Simulation summary

1. Hf0.625Mo0.375O2 in P21/c, random alloy: r²SCAN mixing enthalpy ΔH_mix 17.1 meV/atom, interaction parameter Ω 0.219 eV per shared site, ρ 8.86 g cm⁻³, relative volume deviation from Vegard's law 0.4 %
2. ScSe0.5As0.5 in Fm-3m, random alloy: r²SCAN mixing enthalpy ΔH_mix -54.8 meV/atom, interaction parameter Ω -0.439 eV per shared site, ρ 4.94 g cm⁻³, relative volume deviation from Vegard's law 0.2 %
3. Cr0.5Fe0.5B4 in Pnnm, random alloy: r²SCAN mixing enthalpy ΔH_mix -0.4 meV/atom, interaction parameter Ω -0.009 eV per shared site, total spin moment per atom 0.02 μB/atom, ρ 4.46 g cm⁻³, relative volume deviation from Vegard's law 0.5 %
4. Sc0.892Y0.108N in Fm-3m, random alloy: r²SCAN mixing enthalpy ΔH_mix 27.8 meV/atom, interaction parameter Ω 0.578 eV per shared site, ρ 4.50 g cm⁻³, relative volume deviation from Vegard's law 0.3 %
5. Pb0.933Ag0.067Se in Fm-3m, statistically disordered mixed crystal: r²SCAN+rVV10 mixing enthalpy ΔH_mix 16.3 meV/atom, interaction parameter Ω 0.524 eV per shared site, total spin moment per atom 0.00 μB/atom, ρ 8.22 g cm⁻³, relative volume deviation from Vegard's law -0.1 %
6. Cu2Hg0.5Mn0.5SiS4 in Pmn21, statistically disordered mixed crystal: r²SCAN mixing enthalpy ΔH_mix 1.6 meV/atom, interaction parameter Ω 0.052 eV per shared site, total spin moment per atom 0.00 μB/atom, ρ 4.54 g cm⁻³, relative volume deviation from Vegard's law 0.0 %
7. YTi0.5Cr0.5O3 in Pnma, random alloy: r²SCAN+U mixing enthalpy ΔH_mix 5.2 meV/atom, interaction parameter Ω 0.105 eV per shared site, total spin moment per atom 0.00 μB/atom, ρ 5.50 g cm⁻³, relative volume deviation from Vegard's law 0.1 %
8. Cu2Cd0.25Co0.75SnS4 in I-42m, statistically disordered mixed crystal: r²SCAN mixing enthalpy ΔH_mix 3.6 meV/atom, interaction parameter Ω 0.156 eV per shared site, ρ 4.68 g cm⁻³
9. Cd0.938Cr0.062Se in P63mc, statistically disordered mixed crystal: r²SCAN+rVV10 mixing enthalpy ΔH_mix 11.7 meV/atom, interaction parameter Ω 0.400 eV per shared site, total spin moment per atom 0.12 μB/atom, ρ 5.54 g cm⁻³, relative volume deviation from Vegard's law -0.1 %
10. Cu2Cd0.75Mg0.25SiSe4 in Pmn21, statistically disordered mixed crystal: r²SCAN mixing enthalpy ΔH_mix 0.2 meV/atom, interaction parameter Ω 0.010 eV per shared site, ρ 5.23 g cm⁻³, relative volume deviation from Vegard's law 0.0 %
11. Sc0.233Zr0.767N in Fm-3m, statistically disordered mixed crystal: r²SCAN mixing enthalpy ΔH_mix -22.9 meV/atom, interaction parameter Ω -0.256 eV per shared site, ρ 6.60 g cm⁻³, relative volume deviation from Vegard's law -0.1 %
12. W0.744Te0.256S2 in R3m, statistically disordered mixed crystal: r²SCAN+rVV10 mixing enthalpy ΔH_mix 124.1 meV/atom, interaction parameter Ω 1.953 eV per shared site, ρ 6.46 g cm⁻³, relative volume deviation from Vegard's law 2.3 %